Computed values

Calculations on Mg4VO5 (C2/m, monoclinic) (temperature: 300, mass of: V, mass: 24.3) with Boltzmann equation in r2SCAN, with V's mass set to 24.3 yield a mean relative phonon linewidth at 300 K (BTE, r2SCAN, one element's mass changed) of 0.61 %, a wave-like tunneling fraction of the lattice thermal conductivity at 300 K from the Boltzmann transport equation in r2SCAN with the mass of one element altered of 2.11 %, a Γ_4ph/Γ_total of heat-carrying phonons at 300 K (r2SCAN, BTE, mass of one element changed) of 8.7 % and a Λ50 at 300 K (phonon BTE, r2SCAN, mass of one element changed) of 38.3 nm. Calculations on MgIn4SnS8 (R3m, rhombohedral) with DFT (r2SCAN) yield a ΔEf of -0.8 eV atom⁻¹.